## hexagonal gallium(III) nitride, (B(Ga)–V(N)) defect complex
HSE06 results
(3+/+) level relative to the valence band maximum: 0.74 eV
(3+/+) level's depth below the conduction band minimum: 2.46 eV

## LiTlS in P4/nmm, Cl(S) defect
HSE06 results
(+/0) level relative to the valence band maximum: 1.51 eV
(+/0) level's depth below the conduction band minimum: 0.00 eV

## La8CuGe5 in I-4
r²SCAN results
plasma frequency: 0.95 eV
rms Fermi velocity ⟨v_F²⟩^(1/2): 1.13 ×10⁵ m/s
resistivity–mean free path product (ρλ): 64.9 ×10⁻¹⁶ Ω m²
smallest principal plasma frequency: 0.67 eV
largest principal plasma frequency: 1.06 eV
ρλ along the most favorable axis: 51.9 ×10⁻¹⁶ Ω m²

## CuV2O6 (copper metavanadate) in P-1, +1% uniaxial strain along [001]
r2SCAN+rVV10 results
calculated band gap Eg: 1.5 eV

## Zn2GeF6 in P-31m
r²SCAN results
EFG Vzz (Zn): 1.31 ×10²¹ V/m²
zinc electric field gradient (EFG) asymmetry parameter: 0.00
absolute value of the nuclear quadrupole coupling constant of zinc: 3.86 MHz
highest-frequency Zn NQR line: 1.16 MHz
EFG Vzz (Ge): -0.23 ×10²¹ V/m²
germanium electric field gradient (EFG) asymmetry parameter: 0.00

## tetragonal strontium titanium oxide in I4/mcm, N(O) defect, site 4a at 0 0 0.25, in the growth that favours it most
r2SCAN with HSE06 band edges results
remark: By its imaginary polar vibration the perfect crystal would distort at 0 K, and these numbers are for the undistorted form
energy of formation for net charge +3 with the electron chemical potential at the VBM: -1.97 eV
energy of formation for net charge +2 with the electron chemical potential at the VBM: -0.85 eV
energy of formation for net charge 0 with the electron chemical potential at the VBM: 2.14 eV
energy of formation for net charge -1 with the electron chemical potential at the VBM: 3.54 eV

## ScFe3Ge2 in P63/mmc
r2SCAN + SOC results
spin magnetization: 0.87 T

## Bi5Fe2O12(1 0 0) in C2/m, outermost layer Bi, subsurface Bi and 2 O
r²SCAN results
work function: 4.4 eV

## La2IrPtZn in P4/nmm, Ir-193 Mossbauer data
r²SCAN results
Ir Mössbauer isomer shift with respect to iridium metal: 3.53 mm/s

## VCoAs in P-62m
r²SCAN results
absolute value of the nuclear quadrupole coupling constant of cobalt: 25.6 MHz
highest-frequency Co NQR line: 5.45 MHz

## ilmenite-type zinc metatitanate in R-3, H(i) defect
DD-RSH-CAM results
(+/0) level relative to the valence band maximum: 4.49 eV
(+/0) level's depth below the conduction band minimum: 1.57 eV
(0/-) level relative to the valence band maximum: 5.26 eV
(0/-) level's depth below the conduction band minimum: 0.81 eV

## CrTiF6 in P-1
r2SCAN+U results
EFG Vzz (Cr): -1.23 ×10²¹ V/m²
chromium electric field gradient (EFG) asymmetry parameter: 0.18
absolute value of the nuclear quadrupole coupling constant of chromium: 4.48 MHz
highest-frequency Cr NQR line: 2.25 MHz
EFG Vzz (Ti): 8.79 ×10²¹ V/m²
titanium electric field gradient (EFG) asymmetry parameter: 0.20

## Na2CdCl4 in Pbam
r²SCAN results
optical dielectric constant: 2.79
ionic contribution to the dielectric constant: 4.86
refractive index (RI): 1.67
birefringence: 0.043
sub-bandgap reflectance: 0.063
electronic dipole polarizability: 14.7 Å³ per formula unit

## YZrPt in P4/nmm
rSCAN results
density of states within about 0.2 eV of the Fermi energy: 0.897 states/eV per atom

## infinite-layer GdNiO2
r²SCAN results
calculated band gap Eg: 0.0 eV

## Ba4SrIn5Sn in P-6m2
r²SCAN results
dNN(In–In): 2.98 Å
nearest-neighbour Sr–In distance: 3.39 Å
nearest-neighbour Sr–Sn distance: 3.63 Å
nearest-neighbour Ba–In distance: 3.64 Å

## monoclinic LiYO2
r²SCAN results
hole mass 5° off [101]: 1.2 m_e
hole effective mass along [010]: 1.4 m_e
hole mass 4° off [10−1]: 20 m_e

## MgZnO2 in R-3m
r²SCAN results
bulk modulus K: 179 GPa

## crystalline Mo3Ta gate electrode on amorphous HfO2
r²SCAN results
remark: a learned potential made the glass; this method failed its lab check
gate electrode EWF: 4.025 eV

## Y2FeCo in R3m
r2SCAN + SOC results
Co orbital moment for magnetization along the a axis: 0.033 μB

## Na6PbO5 in I4mm
r²SCAN results
heat of formation: -1.4 eV per atom

## FeSi4As3P in P1
HSE06 results
average bond length from As to its 4 closest atoms: 2.385 Å

## PdGeF6 in P-31c
r²SCAN results
magnetic moment per atom: 0.0 μB per atom

## GaTeSiAs, 2D sheet, two layers, turned 180°, Te over Si
LDA results
remark: doubtful
VBM depth below vacuum: 5.3 eV